MgTa6C3S6 (C2/m, monoclinic)
functional: r2SCAN
energy above hull: 0.0 meV/atom
cohesive energy: 6.75 eV/atom
states at Fermi level: 0.23 per eV per atom
unenhanced Sommerfeld coefficient: 8.5 mJ/(mol K²)
density: 8.72 g/cm³
formation energy with spin-orbit coupling: -1.121 eV/atom

CoAl4 (Cmmm, orthorhombic)
functional: r2SCAN
energy above hull: 72 meV/atom
cohesive energy: 4.05 eV/atom
states at Fermi level: 0.20 per eV per atom
unenhanced Sommerfeld coefficient: 2.40 mJ/(mol K²)
density: 3.71 g/cm³